With DFT-r2SCAN, we obtain for the neutral point defect V_Mn in full-Heusler MnCo2Si (under manganese-rich conditions) (remark: ends as Co on Mn's site beside a vacancy of Co) an unrelaxed defect formation energy of 2.82 eV and a net magnetic moment change Δμ of -1 μB.
With DFT-r2SCAN, we obtain for the neutral point defect V_Al in AlMoB MAB phase (under aluminum-rich conditions) an unrelaxed defect formation energy of 2.14 eV and a net magnetic moment change Δμ of 0.0 μB.
With DFT-r2SCAN, we obtain for the neutral point defect V_Sr in Sr6YRhB6O18 [R-3, rhombohedral] (under strontium-rich conditions) an unrelaxed defect formation energy of 10.03 eV.
Calculations on the neutral point defect V_Se in zinc-blende ZnSe [F-43m, cubic] (under selenium-rich conditions) with DFT-r2SCAN yield an unrelaxed defect formation energy of 4.59 eV and a net magnetic moment change Δμ of 0.0 μB.
Calculations on the neutral point defect V_Ga in Ga16Ru7Zr6 [Fm-3m, cubic] (32f position, fractional coordinates 0.12, 0.12, 0.12, gallium-rich environment) with DFT-r2SCAN (remark: ends as Ru on Ga's site beside a vacancy of Ru) yield an unrelaxed defect formation energy of 2.18 eV and a net magnetic moment change Δμ of 0.0 μB.
With DFT-r2SCAN, we obtain for the neutral point defect V_Pd in Pd2SrP2 [I4/mmm, tetragonal] (under palladium-rich conditions) an unrelaxed defect formation energy of 0.91 eV and a net magnetic moment change Δμ of 0.0 μB.
With DFT-r2SCAN, we obtain for the neutral point defect V_Al in D03 AlFe3 (under aluminum-rich conditions) an unrelaxed defect formation energy of 2.95 eV and a net magnetic moment change Δμ of 0.3 μB.
Calculations on a neutral Sb vacancy in Hf6NiSb2 [P-62m] (Sb-rich) with DFT-r2SCAN yield an unrelaxed defect formation energy of 4.52 eV and a net magnetic moment change Δμ of 0.0 μB.
With DFT-r2SCAN, we obtain for the neutral point defect V_Hf in hcp Hf [P63/mmc, hexagonal] (under hafnium-rich conditions) an unrelaxed defect formation energy of 2.63 eV.
Calculations on the neutral point defect V_Ru in Ru2SrO6 [P-31m, trigonal] (under ruthenium-rich conditions) with DFT-r2SCAN yield an unrelaxed defect formation energy of 10.69 eV.
Calculations on the neutral point defect V_Ba in Ti4ScBa5O15 [Cm, monoclinic] (Wyckoff 2a, (x, y, z) = (0, 0, 0), Ba-rich chemical potentials) with DFT-r2SCAN yield an unrelaxed defect formation energy of 10.38 eV and a net magnetic moment change Δμ of 0.7 μB.
With DFT-r2SCAN, we obtain for the neutral point defect V_Cu in Cu3Mn [Pm-3m, cubic] (under copper-rich conditions) an unrelaxed defect formation energy of 1.18 eV and a net magnetic moment change Δμ of 0.4 μB.